Calculated properties

crystal & space group & functional & result \\
\hline
MgCdS₂ & P-4m2, #115 & LDA & unit cell volume 91.79 Å³; number of formula units Z 1 \\
Rb3Ag3As2 & R-3m & WC & cell volume (hexagonal axes) 696.6 Å³; number of formula units Z 3 \\
Y2Pd3AuZn10 & Cm & PBEsol & conventional cell volume (Z = 2) 533.4 Å³ \\
RbK2I3 & P-3m1 & PBEsol & volume of the unit cell (Z = 1) 268.7 Å³; volume per atom 44.78 Å³ \\